| Crystal | Space group | System | Functional | Remark | Result |
|---|---|---|---|---|---|
| Al2GaN3 | P31m | (10-10) face, 4.7 Å thin film | DFT (r2SCAN) | - | E_vac − E_VBM 5.59 eV |
| ahlfeldite (NiSeO3·2H2O) | - | - | r2SCAN+U | - | m_e* 18.00 m0 |
| C18H10Cl2N4O4 | P-1 | - | r2SCAN+rVV10 shifted to the HSE06 gap | - | photon energy at which the direct absorption coefficient reaches 1 μm⁻¹ 4.47 eV; calculated onset energy in excess of the band gap E_g 0.47 eV; photon energy at which the direct absorption coefficient reaches 10 μm⁻¹ 4.55 eV; direct optical absorption coefficient α at λ = 589 nm 0.00 per μm; ideal solar cell efficiency η (thickness L = 0.5 μm, direct absorption) 0.0 % |
| Ga3V5 | I4/mcm | - | DFT (r2SCAN) | - | shear modulus μ 92.0 GPa; elastic modulus 224 GPa; lateral contraction ratio ν 0.22; crystallographic density D_x 6.82 g/cm³; B 132 GPa; universal anisotropy index A^U 0.22 |
| Sr2BaTeO6 | R-3 | - | DFT (r2SCAN) | - | average net Bader charge per Ba atom 1.57 e; average net Bader charge per Sr atom 1.63 e; average net Bader charge per Te atom 3.40 e; average net Bader charge per O atom -1.37 e |
| Al20Bi20O60 glass | - | - | r2SCAN+rVV10 | a learned potential made the glass; this method failed its lab check; its conductivities tend to be low | k_AF (T = 100 K) 0.285 W m⁻¹ K⁻¹; k_AF (T = 150 K) 0.400 W m⁻¹ K⁻¹; k_AF (T = 200 K) 0.486 W m⁻¹ K⁻¹; k_AF (T = 250 K) 0.549 W m⁻¹ K⁻¹; k_AF (T = 400 K) 0.649 W m⁻¹ K⁻¹; k_AF (T = 500 K) 0.680 W m⁻¹ K⁻¹ |
| MgY2Se4 spinel | - | selenium vacancy defect | r2SCAN+rVV10 with HSE06 band edges | further charges may be stable | zero-phonon line for hole capture in charge state +1 1.78 eV; ⟨ħω⟩ (h⁺ capture, initial q = +1) 20 meV |
| InP/Ga0.5In0.5As heterojunction, strained to InP (001) | - | - | HSE06 + SOC | - | conduction band offset of Ga0.5In0.5As with respect to InP -0.294 eV; valence band offset of InP with respect to Ga0.5In0.5As -0.438 eV; calculated bandgap of InP 1.384 eV; calculated bandgap of Ga0.5In0.5As 0.652 eV |
| chalcopyrite CdGeAs2 | I-42d | temperature: 300 | Boltzmann equation in the hybrid HSE06 | - | average phonon linewidth-to-frequency ratio at 300 K from the Boltzmann transport equation with HSE06 1.22 %; off-diagonal share of the lattice thermal conductivity at 300 K in an HSE06 BTE calculation 1.48 % |
| Mg7Au | Fm-3m | Pb substituting for Mg (next to 12 Mg), 1 in 56 | BEEF-vdW | doubtful | electronic DOS in a window of about ±0.4 eV centered on the Fermi energy 0.466 states/eV per atom |
| Au2Cu3Sc4 | C2/m | - | DFT (r2SCAN) | - | reflectivity (450 nm) 40 %; reflectivity (550 nm) 43 %; reflectivity (633 nm) 54 %; reflectivity (650 nm) 55 % |
| FeY2Si4 | Amm2 | - | DFT (r2SCAN) | - | Drude plasma energy ħΩ_p 2.06 eV; Fermi-surface rms average of v_F 2.64 ×10⁵ m/s; product of resistivity and mean free path 33.6 ×10⁻¹⁶ Ω m²; lowest Drude plasma frequency 1.61 eV; Drude plasma energy (maximum over directions) 2.45 eV; ρ_0λ along the best axis 24.1 ×10⁻¹⁶ Ω m² |